When niobium phosphide (NbP) (P-6m2, No. 187) is calculated with r2SCAN meta-GGA, the volume of the unit cell (Z = 1) is 32.04 Å³ and the volume per atom is 16.02 Å³.
We ran SCAN+rVV10 on NaP3O8 (C2/m, No. 12) and found that its conventional cell volume (24 atoms) is 252.9 Å³.